DFT results

Ba2Ag5Al5 (Amm2) by r²SCAN → ⟨q_Bader⟩(Ba) 1.24 e, ⟨q_Bader⟩(Ag) -1.24 e, ⟨q_Bader⟩(Al) 0.74 e